First-principles data

Formula; Space group; Functional; Remark; Bulk-to-shear modulus ratio; Longitudinal wave speed cL [km/s]; Shear wave velocity [km/s]; Average sound velocity [km/s]; Debye temperature [K]; Minimum lattice thermal conductivity [W/(m K)]
Br3CsV; #194; r2SCAN+U+rVV10; -; 2.04; 2.67; 1.46; 1.62; 154; 0.31
AsBaMn2N2; #2; DFT (r2SCAN); -; 1.94; 3.60; 1.99; 2.22; 245; 0.58
Ba3S5Zr; #140; r2SCAN+rVV10; -; 1.71; 4.15; 2.38; 2.64; 257; 0.53
Fe4PdTa; #216; DFT (r2SCAN); metallic, and in good metals electrons carry most of the heat; 2.01; 5.52; 3.02; 3.37; 425; 1.2
CaPt2SnSi; P4/nmm; DFT (r2SCAN); metallic, and in good metals electrons carry most of the heat; 3.44; 4.11; 1.88; 2.12; 234; 0.60
AuMn2Pd6; #69; DFT (r2SCAN); metallic, and in good metals electrons carry most of the heat; 3.11; 4.45; 2.11; 2.38; 286; 0.79
Ir3Mg2Nb2; #166; DFT (r2SCAN); metallic, and in good metals electrons carry most of the heat; 2.18; 4.68; 2.50; 2.79; 319; 0.79
Sr3N; P63/mcm; r2SCAN+rVV10; metallic, and in good metals electrons carry most of the heat; 2.01; 3.28; 1.79; 2.00; 179; 0.34
Ca2NbO6Y; #12; DFT (r2SCAN); -; 2.04; 7.54; 4.11; 4.58; 576; 1.6
Al5Ni4V; #123; DFT (r2SCAN); metallic, and in good metals electrons carry most of the heat; 1.77; 6.91; 3.92; 4.36; 562; 1.5
InO7SbY2; #74; DFT (r2SCAN); -; 1.88; 7.02; 3.92; 4.36; 554; 1.5
Al3Mg2S8V; #166; DFT (r2SCAN); -; 2.46; 7.00; 3.59; 4.03; 449; 1.1
Al3BaPt; #107; DFT (r2SCAN); metallic, and in good metals electrons carry most of the heat; 1.98; 4.46; 2.45; 2.73; 289; 0.66
AlPSe4; #23; r2SCAN+rVV10; -; 2.14; 2.58; 1.39; 1.55; 152; 0.32
LaN2Ti; #59; DFT (r2SCAN); metallic, and in good metals electrons carry most of the heat; 1.98; 6.69; 3.68; 4.10; 507; 1.3
CoInMgNi; #216; DFT (r2SCAN); metallic, and in good metals electrons carry most of the heat; 1.71; 5.13; 2.94; 3.26; 398; 1.0